Crystal, Space group, System, Functional, Remark, Result
Ge1 Na2 Np1 Te4, "P2/m, No. 10", -, r2SCAN+rVV10, -, electron effective mass along [010] 4.0 m_0; conduction-band effective mass at 7° from [10−1] 13 m_0; conduction-band effective mass at 7° from [101] 37 m_0
Bi2 In1 Mg9, "P4/mmm, No. 123", -, r2SCAN, -, "resistivity × MFP, worst axis 18.9 ×10⁻¹⁶ Ω m²"
Fe1 Pt5, "P4/mmm, No. 123", -, r2SCAN, -, absolute value of the spin moment μ_S at the Fe site (SOC included) 3.33 μB; net μ_spin (SOC) 4.33 μB per formula unit
Fe1 Rh6 Zn5, "Immm, No. 71", -, r2SCAN, -, "Drude plasma frequency 4.40 eV; Fermi velocity v_F (rms) 4.79 ×10⁵ m/s; resistivity–mean free path product (ρλ) 13.2 ×10⁻¹⁶ Ω m²; ω_p,min 3.83 eV; maximum plasma frequency 4.91 eV; ρλ product along the best axis 10.9 ×10⁻¹⁶ Ω m²"
Bi1 In2 Se4, "P4/nnc, No. 126", Cl dopant on a Se site, r2SCAN+rVV10 with HSE06 band edges, further charges may be stable, trap level E_t − E_v (+/-) 1.71 eV; trap depth E_c − E_t (+/-) 0.58 eV
Ag2 As1 Cu1 O4, "P1, No. 1", -, r2SCAN, signs depend on the cell's orientation, piezoelectric coefficient d31 -6.5 pC/N; piezoelectric coefficient d32 6.3 pC/N; piezoelectric coefficient d33 -1.1 pC/N; piezoelectric coefficient d34 -1.6 pC/N; piezoelectric coefficient d35 -4.5 pC/N; piezoelectric coefficient d36 15.4 pC/N
Cl6 Mn1 Rb2, "Fm-3m, No. 225", -, r2SCAN+U+rVV10, -, conduction-band density-of-states effective mass 1.4 m_0; effective density of states for electrons at T = 300 K 4e+19 per cm³; energy offset of the next same-spin conduction band 0.29 eV; hole effective mass 2.0 m_0; valence-band density-of-states effective mass 7.1 m_0; effective density of states at the valence band edge at 300 K 4.8e+20 per cm³
C1 Hf1 N3 Na1, "Cmme, No. 67", -, r2SCAN, -, net magnetic moment μ 0.00 μB per atom